DFT results

FeGa<sub>12</sub>U<sub>4</sub> (No. 229) by r2SCAN => phonon entropy S<sub>ph</sub>(50 K) 66 J/(mol K), phonon entropy S<sub>ph</sub>(100 K) 226 J/(mol K), phonon entropy S<sub>ph</sub>(200 K) 471 J/(mol K), phonon entropy S<sub>ph</sub>(298 K) 631 J/(mol K), phonon entropy S<sub>ph</sub>(600 K) 920 J/(mol K), phonon entropy S<sub>ph</sub>(1000 K) 1136 J/(mol K)
Ag<sub>2</sub>Br<sub>4</sub>K (No. 15) by r2SCAN+rVV10 => hull distance 68 meV per atom, E<sub>coh</sub> 2.66 eV/atom, density of states at the Fermi level 0.68 per eV per atom, band-structure Sommerfeld coefficient γ<sub>band</sub> 11.20 mJ/(mol K²), density 4.63 g/cm³
MoPtPd (Imm2) by PBEsol+DMFT => Sommerfeld coefficient 5.439 mJ/(mol K²)
Ca<sub>2</sub>InPt<sub>4</sub>Sb<sub>3</sub> (No. 115) by r2SCAN => hull distance 85 meV per atom, E<sub>coh</sub> 4.49 eV/atom, density of states at the Fermi level 0.48 per eV per atom, band-structure Sommerfeld coefficient γ<sub>band</sub> 11.3 mJ/(mol K²), density 9.98 g/cm³, formation energy per atom including spin-orbit coupling -0.768 eV/atom
Na3Gd(CO3)3 (Ama2) by r2SCAN => heat capacity C<sub>v</sub> at 50 K 53 J/(mol K), heat capacity C<sub>v</sub> at 100 K 141 J/(mol K), heat capacity C<sub>v</sub> at 200 K 222 J/(mol K), heat capacity C<sub>v</sub> at 298 K 264 J/(mol K), heat capacity C<sub>v</sub> at 600 K 336 J/(mol K), heat capacity C<sub>v</sub> at 1000 K 371 J/(mol K)
YbInBr4 (P2/m) by r2SCAN+rVV10 => hull distance 71 meV per atom, E<sub>coh</sub> 3.31 eV/atom, density of states at the Fermi level 1.15 per eV per atom, band-structure Sommerfeld coefficient γ<sub>band</sub> 16.26 mJ/(mol K²), density 5.13 g/cm³, formation energy per atom including spin-orbit coupling -1.513 eV/atom
FeAlSiB glass (atomic ratio Fe:Al:Si:B = 60:19:7:14) by r2SCAN (remark: a learned potential made the glass) => vibrational contribution to the entropy at 300 K 2.92 k_B per atom, zero-point vibrational energy (ZPVE) 49.9 meV per atom
LaNi<sub>6</sub>Y<sub>2</sub> (No. 191) by r2SCAN => hull distance 35 meV per atom, E<sub>coh</sub> 4.76 eV/atom, density of states at the Fermi level 0.40 per eV per atom, band-structure Sommerfeld coefficient γ<sub>band</sub> 8.46 mJ/(mol K²), density 6.96 g/cm³
α-osmium tetraphosphide (OsP4) by PET-OMAD-S (machine-learned potential) => minimum optical phonon frequency ω<sub>min</sub> at the Γ point (imaginary modes negative) 142.0 cm^-1, isotropically averaged linear thermal expansion coefficient (TEC) at 300 K 5.517 ppm/K, Grüneisen parameter at 300 K 1.208, isobaric heat capacity at 300 K 102.45 J/(mol K), entropy at 298.15 K 100.20 J/(mol K)
AgCu<sub>6</sub>Ni (No. 25), (010)-plane biaxial strain: +2% by PBEsol+DMFT => Sommerfeld coefficient 10.376 mJ/(mol K²)
amorphous Zr–La–Si–Ti–O (16.7 at.% Zr, 9.1 at.% La, 4.9 at.% Si, 4.2 at.% Ti and 65.2 at.% O) by r2SCAN+rVV10 (remark: a learned potential made the glass) => vibrational contribution to the entropy at 300 K 2.35 k_B per atom, zero-point vibrational energy (ZPVE) 70.3 meV per atom
NbS<sub>2</sub>Se<sub>2</sub>Sn (No. 12), 2D slab, 1 layer thick by PBEsol+DMFT => Sommerfeld coefficient 8.838 mJ/(mol K²)
Au<sub>6</sub>SnSr<sub>2</sub>Zn (No. 12) by r2SCAN => hull distance 87 meV per atom, E<sub>coh</sub> 3.39 eV/atom, density of states at the Fermi level 0.30 per eV per atom, band-structure Sommerfeld coefficient γ<sub>band</sub> 7.0 mJ/(mol K²), density 10.64 g/cm³, formation energy per atom including spin-orbit coupling -0.500 eV/atom
FePt<sub>3</sub>Rh (No. 63) by r2SCAN => hull distance 11 meV per atom, E<sub>coh</sub> 5.66 eV/atom, density of states at the Fermi level 0.68 per eV per atom, band-structure Sommerfeld coefficient γ<sub>band</sub> 7.95 mJ/(mol K²), density 17 g/cm³, formation energy per atom including spin-orbit coupling -0.216 eV/atom
Eu2SiTe2S2 (P21/m) by r2SCAN+rVV10 => hull distance 0.0 meV per atom, E<sub>coh</sub> 4.46 eV/atom, density of states at the Fermi level 0.14 per eV per atom, band-structure Sommerfeld coefficient γ<sub>band</sub> 2.24 mJ/(mol K²), density 5.76 g/cm³, formation energy per atom including spin-orbit coupling -1.482 eV/atom
amorphous Si–B–Ge–O (18 at.% Si, 12 at.% B, 5.3 at.% Ge and 64.7 at.% O) by r2SCAN+rVV10 (remark: a learned potential made the glass; the cells have voids) => vibrational contribution to the entropy at 300 K 1.77 k_B per atom, zero-point vibrational energy (ZPVE) 109 meV per atom
CoNi<sub>2</sub>Sb<sub>4</sub>Ti (No. 156) by PET-MAD, harmonic, at constant volume, on a structure that the potential relaxed and DFT didn't => lattice specific heat C<sub>v</sub> at 298 K (harmonic phonons, ML potential) 188.0 J/(mol K)
Ba3Al2S6 (C2/c) by r2SCAN+rVV10 => heat capacity C<sub>v</sub> at 50 K 81 J/(mol K), heat capacity C<sub>v</sub> at 100 K 156 J/(mol K), heat capacity C<sub>v</sub> at 200 K 222 J/(mol K), heat capacity C<sub>v</sub> at 298 K 246 J/(mol K), heat capacity C<sub>v</sub> at 600 K 267 J/(mol K), heat capacity C<sub>v</sub> at 1000 K 272 J/(mol K)
MoPO5 (C2/c), at 4 GPa by PBEsol+DMFT => Sommerfeld coefficient 28.665 mJ/(mol K²)
Mn<sub>4</sub>PbS<sub>8</sub> (No. 166) by r2SCAN => hull distance 41 meV per atom, E<sub>coh</sub> 3.80 eV/atom, density of states at the Fermi level 0.44 per eV per atom, band-structure Sommerfeld coefficient γ<sub>band</sub> 13.5 mJ/(mol K²), density 3.94 g/cm³, formation energy per atom including spin-orbit coupling -0.758 eV/atom
Al<sub>3</sub>Au<sub>2</sub>Hf<sub>2</sub>PtZr (No. 38) by r2SCAN => hull distance 0.0 meV per atom, E<sub>coh</sub> 5.49 eV/atom, density of states at the Fermi level 0.30 per eV per atom, band-structure Sommerfeld coefficient γ<sub>band</sub> 6.30 mJ/(mol K²), density 11.48 g/cm³, formation energy per atom including spin-orbit coupling -0.889 eV/atom
Al<sub>3</sub>Cu<sub>6</sub>NbTi<sub>2</sub> (No. 123) by PBEsol+DMFT => Sommerfeld coefficient 29.53 mJ/(mol K²)
Sc3Ir2PdAl3 (P-62m) by r2SCAN => hull distance 81 meV per atom, E<sub>coh</sub> 5.52 eV/atom, density of states at the Fermi level 0.60 per eV per atom, band-structure Sommerfeld coefficient γ<sub>band</sub> 12.78 mJ/(mol K²), density 7.59 g/cm³, formation energy per atom including spin-orbit coupling -0.939 eV/atom
Zr4Pd3Au (Pm) by r2SCAN => hull distance 21 meV per atom, E<sub>coh</sub> 5.45 eV/atom, density of states at the Fermi level 0.93 per eV per atom, band-structure Sommerfeld coefficient γ<sub>band</sub> 17.52 mJ/(mol K²), density 9.45 g/cm³, formation energy per atom including spin-orbit coupling -0.654 eV/atom
Ir<sub>9</sub>NiRu<sub>2</sub> (No. 123) by r2SCAN => hull distance 14 meV per atom, E<sub>coh</sub> 6.80 eV/atom, density of states at the Fermi level 0.85 per eV per atom, band-structure Sommerfeld coefficient γ<sub>band</sub> 24.0 mJ/(mol K²), density 19.92 g/cm³, E<sub>coh</sub> (SOC) 6.21 eV/atom
SbSc<sub>2</sub>Se (No. 166) by r2SCAN => hull distance 38 meV per atom, E<sub>coh</sub> 4.74 eV/atom, density of states at the Fermi level 0.49 per eV per atom, band-structure Sommerfeld coefficient γ<sub>band</sub> 4.64 mJ/(mol K²), density 5.28 g/cm³, formation energy per atom including spin-orbit coupling -1.455 eV/atom
BC<sub>3</sub>Sc<sub>3</sub> (No. 123) by r2SCAN => hull distance 0.0 meV per atom, E<sub>coh</sub> 6.55 eV/atom, density of states at the Fermi level 0.28 per eV per atom, band-structure Sommerfeld coefficient γ<sub>band</sub> 4.62 mJ/(mol K²), density 3.50 g/cm³
Ni<sub>6</sub>Sc<sub>12</sub>Te (No. 204) by r2SCAN => hull distance 25 meV per atom, E<sub>coh</sub> 4.57 eV/atom, density of states at the Fermi level 0.74 per eV per atom, band-structure Sommerfeld coefficient γ<sub>band</sub> 33.1 mJ/(mol K²), density 4.59 g/cm³, formation energy per atom including spin-orbit coupling -0.437 eV/atom
Ga<sub>2</sub>IrZr<sub>2</sub> (No. 128) by r2SCAN => hull distance 17 meV per atom, E<sub>coh</sub> 5.67 eV/atom, density of states at the Fermi level 0.16 per eV per atom, band-structure Sommerfeld coefficient γ<sub>band</sub> 1.90 mJ/(mol K²), density 9.73 g/cm³, formation energy per atom including spin-orbit coupling -0.832 eV/atom
AgInPtRh (No. 216) by r2SCAN => hull distance 72 meV per atom, E<sub>coh</sub> 4.35 eV/atom, density of states at the Fermi level 0.20 per eV per atom, band-structure Sommerfeld coefficient γ<sub>band</sub> 1.88 mJ/(mol K²), density 13.25 g/cm³, formation energy per atom including spin-orbit coupling -0.240 eV/atom
CaLaPt8B2 (P6/mmm) by r2SCAN => hull distance 84 meV per atom, E<sub>coh</sub> 6.09 eV/atom, density of states at the Fermi level 0.34 per eV per atom, band-structure Sommerfeld coefficient γ<sub>band</sub> 9.7 mJ/(mol K²), density 14.71 g/cm³, formation energy per atom including spin-orbit coupling -0.736 eV/atom
BaF<sub>8</sub>O<sub>2</sub>V<sub>2</sub> (No. 2) by a learned potential, harmonic, at constant volume, without any electrons' part, on a structure that the potential relaxed and DFT didn't => lattice specific heat C<sub>v</sub> at 298 K (harmonic phonons, ML potential) 259 J/(mol K)